formula, symmetry, system, theory, remark, cleavage energy [J/m^2]
InGaTe2, P6_3mc, "nanosheet, thickness of 3 layers", PBE+D3(BJ), -, 0.31
ScSbSe2Te, R3m, "nanosheet, thickness of 2 layers", PBE+D3(BJ), -, 0.56
InP, P4/nmm, "sheet, 2 layers", PBE+D3(BJ), -, 0.87
InS, P6_3/mmc, "nanosheet, thickness of 2 layers", MACE-MPA-0+D3(BJ) (machine-learned potential), -, 0.33
HfZrS4, C2/m, "nanosheet, thickness of 4 layers", MACE-MPA-0+D3(BJ) (machine-learned potential), -, 0.41
NbMo2ReS8, Pm, "nanosheet, thickness of 2 layers", PET-MAD-S 1.6+D3(BJ) (machine-learned potential), -, 0.50
BiIr2NbS8, Pmn2_1, "nanosheet, thickness 1 layer", PBE+D3(BJ), -, 0.44
VSn2S6, C2/m, "nanosheet, thickness of 2 layers", PBE+D3(BJ), -, 0.36
Hf2Zr2S5Se3, Cm, "sheet, 2 layers", PET-OMAD-S+D3(BJ) (machine-learned potential), -, 0.72
Ga4Se3S, Cm, "nanosheet, thickness 1 layer", DFT-LDA, -, 0.15
Sn3PtSe8, C2/m, "nanosheet, thickness 1 layer", rev-vdW-DF2, -, 0.31
1T-TaS2, P-3m1, "nanosheet, thickness of 2 layers", PBE+D3(BJ), -, 0.61
Be2PI, R3m, "nanosheet, thickness of 2 layers", PET-MAD-S 1.6+D3(BJ) (machine-learned potential), -, 0.31
ZrTiSn2Se8, P2/m, "sheet, 2 layers", PBE+D3(BJ), -, 0.42
HfSeTe, P3m1, "nanosheet, thickness of 5 layers", PBE+D3(BJ), -, 0.48
Mo4S3Te5, Pm, "nanosheet, thickness 1 layer", PBE+D3(BJ), -, 0.69
CdCl2-type CoCl2, R-3m, "nanosheet, thickness of 5 layers", r2SCAN+rVV10, -, 0.24
ZrSnS4, P2/m, "nanosheet, thickness 1 layer", PBE+D3(BJ), -, 0.35
gamma-GaSe, R3m, "sheet, 2 layers", PBE+D3(BJ), -, 0.31
3R-MoSSe, R3m, "nanosheet, thickness 1 layer", r2SCAN+D3(BJ), -, 0.46
CdI2-type PtO2, -, "nanosheet, thickness of 4 layers", rev-vdW-DF2, -, 0.38
Bi2Te3-type In2Te3, -, "nanosheet, thickness of 2 layers", PBE+D3(BJ), -, 0.54
orthorhombic GeS, Pnma, "sheet, 1 layer", rev-vdW-DF2, -, 0.50
WSSe, Cm, "nanosheet, thickness of 3 layers", PET-OMat-S+D3(BJ) (machine-learned potential), -, 0.55
SnSTe, P3m1, "nanosheet, thickness 1 layer", vdW-DF-cx, -, 0.42
PbO, Pmn21, "sheet, 1 layer", DFT-LDA, doubtful, 0.33
Bi2In2As3Br3, Cm, "nanosheet, thickness of 3 layers", PET-OMAD-S+D3(BJ) (machine-learned potential), -, 0.58
CuGaBr4, P2/m, "nanosheet, thickness of 3 layers", PET-OMat-S+D3(BJ) (machine-learned potential), -, 0.26
ZrSiTe, P4/nmm, "sheet, 2 layers", r2SCAN+D3(BJ), -, 0.51
PbGeCTe, R3m, "sheet, 3 layers", DFT-LDA, -, 0.41
SnGeS2Se2, Pm, "sheet, 1 layer", MACE-MPA-0+D3(BJ) (machine-learned potential), -, 0.40
graphite (C), P63/mmc, "sheet, 1 layer", rev-vdW-DF2, "doubtful: differences from other cells or methods may come from unequal k-meshes, smearings or other settings", 0.39